Simulation summary

band alignment (HSE06, as a correction to r²SCAN) predicts that monoclinic Y2MgZrO6 (1 1 -2) (P2_1/c) (against: GaAs) (remark: about 0.4 eV less on a face of like energy) has a lower of the electron and hole barriers from GaAs (HSE06, most stable facet) of 2.39 eV.